Calculations on Zn2Pd4Ti3 (space group C2/m) with r2SCAN meta-GGA yield a unit cell volume (Z = 2) of 267.7 Å³. Calculations on Ta2P (space group P-62m) with DFT (PBEsol) yield a unit cell volume of 137.4 Å³ and a number of formula units Z of 3. Calculations on La4PTe3 (space group I4/mmm) with r2SCAN meta-GGA yield a volume of the conventional unit cell (Z = 2) of 523.9 Å³. Calculations on LiBiO2 (space group R-3m) with r2SCAN meta-GGA yield a volume of the unit cell (hexagonal axes) of 160.6 Å³ and a number of formula units Z of 3. Calculations on Ga2PbTe4 (space group Cccm) with DFT (PBEsol) yield a cell volume V (28 atoms) of 864.4 Å³. Calculations on Al2CuNiTa2 (space group C2/m) with r2SCAN meta-GGA yield a unit-cell volume (Z = 2) of 168.8 Å³. Calculations on Ag3As (silver arsenide) (space group Pm-3m) with WC yield a unit cell volume of 118.3 Å³, a number of formula units Z of 1 and a volume per atom of 29.57 Å³. With DFT (PBEsol), we obtain for Ga5NiMoHf (space group Pmm2) a conventional cell volume of 120.5 Å³ and a number of formula units Z of 1. Calculations on Ga4Te3Se (space group Pm) with DFT-LDA yield a cell volume (8 atoms) of 223.7 Å³. Calculations on Ge3N2O3 (space group Cmc2_1) with DFT (PBEsol) yield a conventional cell volume (Z = 4) of 347.5 Å³. With r2SCAN meta-GGA, we obtain for CrSi (space group P213) a conventional cell volume (8 atoms) of 94.68 Å³ and a volume per atom of 11.83 Å³. Calculations on VPb2ScO6 (space group P4/mmm) with PET-OMat-S (machine-learned potential) yield a conventional cell volume (Z = 1) of 130.1 Å³. Calculations on InKH2 (space group Cmcm) with MACE-MPA-0 (machine-learned potential) yield a unit cell volume (Z = 4) of 359.6 Å³ and a volume per atom of 22.47 Å³. With GFN1-xTB (tight binding), we obtain for Sn2Si3 (space group Imm2) a unit cell volume of 520.0 Å³ and a number of formula units Z of 4. Calculations on Mg2SiGeO6 (space group C2/m) with rigid-ion Morse (force field) yield a volume of the conventional unit cell of 181.0 Å³ and a number of atoms in the cell of 20. Calculations on Ca5CoO6 (space group C2/m) with r2SCAN+U yield a volume of the unit cell of 312.7 Å³ and a number of atoms in the cell of 24. With r2SCAN+U, we obtain for MnF3 (space group C2/c) a volume of the conventional unit cell (16 atoms) of 203.4 Å³ and a volume per atom of 12.71 Å³. Calculations on YAl3N4 (space group Pmmm) with DFT-LDA yield a unit cell volume (8 atoms) of 78.65 Å³. Calculations on GaPtHo (space group Pnma) with r2SCAN meta-GGA yield a unit cell volume (12 atoms) of 229.0 Å³. With DFT (PBE), we obtain for CrErB4 (space group Pbam) a unit cell volume of 230.4 Å³ and a number of atoms in the cell of 24. With r2SCAN+D3(BJ), we obtain for SrAu4P2 (space group R-3m) a unit cell volume (hexagonal axes) of 410.6 Å³ and a number of formula units Z of 3. Calculations on AuSc6C4 (space group Cmcm) with r2SCAN meta-GGA yield a unit-cell volume of 675.8 Å³, a number of formula units Z of 4 and a volume per atom of 15.36 Å³. With r2SCAN meta-GGA, we obtain for Ga2Ir2Ca3 (space group Pbcm) a unit-cell volume of 617.1 Å³ and a number of atoms in the cell of 28. With PET-MAD-S 1.6 (machine-learned potential), we obtain for NbTa5 (space group Pmmm) a conventional cell volume of 110.2 Å³, a number of atoms in the cell of 6 and a volume per atom of 18.37 Å³. Calculations on PdNiGeSi (space group Pmn21) with DFT (PBEsol) yield a cell volume V of 111.1 Å³ and a number of atoms in the cell of 8. With r2SCAN meta-GGA, we obtain for BiMoO4Br (space group C2/m) a conventional cell volume of 542.6 Å³ and a number of formula units Z of 4. With r2SCAN meta-GGA, we obtain for tetragonal WO3 (space group P4/ncc) a cell volume V (16 atoms) of 217.5 Å³ and a volume per atom of 13.59 Å³. With PET-MAD-S 1.6 (machine-learned potential), we obtain for CdCsAs (space group P4/nmm) a cell volume V of 191.5 Å³ and a number of atoms in the cell of 6. With GFN1-xTB (tight binding), we obtain for Al2GaAs3 (space group Cc) a cell volume V of 538.1 Å³ and a number of formula units Z of 4. With DFT (PBEsol), we obtain for Ni4Mo (space group R-3m) a unit-cell volume (hexagonal axes) of 173.3 Å³ and a number of formula units Z of 3. Calculations on Hf2S (dihafnium sulfide) (space group P6_3/mmc) with HSE06+D3 yield a volume of the conventional unit cell (6 atoms) of 110.0 Å³. Calculations on Fe2La3N6 (space group I4/mmm) with DFT (PBEsol) yield a unit cell volume of 284.9 Å³, a number of atoms in the cell of 22 and a volume per atom of 12.95 Å³.